Zn2FeSbO6 (P21/m) was studied in r2SCAN+U, where its mean atomic volume equals 10 A^3/atom.

H6K2Pd (Fm-3m, #225) was studied in HSE06+BSE, where its energy of the lowest optically active exciton equals 3.799 eV and its 589 nm refractive index with excitonic contributions included equals 2.008.

Cl2O2PmSm (P4mm, #99) was studied in r2SCAN meta-GGA, where its avg. Bader vol. (Pm) equals 16.4 Å3, its avg. Bader vol. (Sm) equals 16.0 Å3, its avg. Bader vol. (O) equals 12.4 Å3 and its avg. Bader vol. (Cl) equals 25.5 Å3.

Within r2SCAN with HSE06 band edges, a Ga substitutional on Si in full-Heusler Fe2SiTi (defect formation energy minimized over growth conditions) is found to have an energy of formation for net charge 0 with the electron chemical potential at the VBM of 0.93 eV and an energy of formation for net charge -1 with the electron chemical potential at the VBM of 0.93 eV.